Calculated properties

Crystal  Theory  Remark  Result
Al2O3 with a largely disordered Zr3Cd metal gate, with 7 O/nm² at the interface  DFT (r2SCAN)  a learned potential made the glass; this method failed its lab check  effective work function 3.544 eV
SiO2 with a Co3Ti metal gate  DFT (r2SCAN)  a learned potential made the glass  effective work function 4.097 eV; work function of the parted electrode 3.858 eV
Rh on amorphous HfSiO4  DFT (r2SCAN)  a learned potential made the glass; this method failed a lab check: effective work function on HfO₂  effective work function 5.09 eV
largely disordered Rh3Zr on amorphous ZrO2 with 7 O/nm² between them  DFT (r2SCAN)  a learned potential made the glass; this method failed its lab check  effective work function 4.719 eV
HfO2 with a crystalline BeNi metal gate  DFT (r2SCAN)  a learned potential made the glass; this method failed its lab check  effective work function 4.143 eV
ZrO2 with a Nb3Rh metal gate  DFT (r2SCAN)  a learned potential made the glass; this method failed a lab check: effective work function on HfO₂  effective work function 3.989 eV
Al2O3 with a crystalline TiW metal gate  DFT (r2SCAN)  a learned potential made the glass; this method failed its lab check  effective work function 4.304 eV
Al2O3 with a Ti3Pt metal gate  DFT (r2SCAN)  a learned potential made the glass; this method failed a lab check: effective work function on HfO₂  effective work function 3.804 eV
ZrO2 with a crystalline Ir3Ru metal gate, with 7 O/nm² at the interface  DFT (r2SCAN)  a learned potential made the glass; this method failed its lab check  effective work function 5.935 eV
Al2O3 with a largely disordered LaW metal gate, with 7 O/nm² at the interface  DFT (r2SCAN)  a learned potential made the glass; this method failed its lab check  effective work function 3.057 eV
HfSiO4 with a RuSc metal gate  DFT (r2SCAN)  a learned potential made the glass; this method failed a lab check: effective work function on HfO₂  effective work function 3.955 eV
largely disordered Al on amorphous ZrO2 with 7 O/nm² between them  DFT (r2SCAN)  a learned potential made the glass; this method failed its lab check  effective work function 3.405 eV
Al2O3 with a MnRh metal gate  DFT (r2SCAN)  a learned potential made the glass; this method failed a lab check: effective work function on HfO₂  effective work function 4.54 eV
HfO2 with a crystalline AlTc metal gate  DFT (r2SCAN)  a learned potential made the glass; this method failed its lab check  effective work function 3.977 eV
ZrO2 with a W3Ti metal gate  DFT (r2SCAN)  a learned potential made the glass; this method failed a lab check: effective work function on HfO₂  effective work function 3.85 eV
crystalline ZrN on amorphous HfSiO4 with 2 O/nm² between them  DFT (r2SCAN)  a learned potential made the glass; this method failed its lab check  effective work function 4.353 eV